Computed values

Formula & Space group & Case & Functional & Remark & Result \\
\hline
Al₃GaTe₂SeS & No. 8 & - & DFT-LDA & - & hole effective mass (harmonic mean over directions) 0.482 m_0 \\
Ag2ZnSiS4 & Pc & +1.5% uniaxial strain along [001], other dimensions held & PBEsol+D3 & - & hole effective mass (harmonic mean over directions) 0.930 m_0 \\
C₆H₄BClF₃AsO₂ & No. 15 & - & DFT-LDA & doubtful & hole effective mass (harmonic mean over directions) 8.813 m_0 \\
Sr₂AuN & No. 166 & - & DFT-LDA & doubtful & hole effective mass (harmonic mean over directions) 1.117 m_0 \\
Sr₂GaPO₆ & No. 225 & - & EV93 & doubtful & hole effective mass (harmonic mean over directions) 1.028 m_0 \\
MgZnTl₂F₆ & No. 225 & - & mBJ & - & hole effective mass (harmonic mean over directions) 1.944 m_0 \\
LiICl₂ & No. 194 & at 1 GPa & rSCAN & - & hole effective mass (harmonic mean over directions) 0.837 m_0 \\
LaAsO₄ & No. 141 & - & r²SCAN & doubtful & hole effective mass (harmonic mean over directions) 1.828 m_0 \\
C₁₀H₆Cl₂N₂S₂ & No. 2 & - & r2SCAN+rVV10 & doubtful & hole effective mass (harmonic mean over directions) 5.860 m_0 \\
Sn₃GeS₈ & No. 1 & - & rev-vdW-DF2 & - & hole effective mass (harmonic mean over directions) 0.723 m_0; enthalpy of mixing ΔH_mix from the P21 end members SnS₂ and GeS₂ -8.210 meV atom⁻¹ \\
Ca4P2BrI & R-3m & - & r2SCAN+rVV10 & - & hole effective mass (harmonic mean over directions) 0.733 m_0 \\
GaSbO₄ & No. 30 & - & GGA-PBEsol & doubtful & hole effective mass (harmonic mean over directions) 2.639 m_0 \\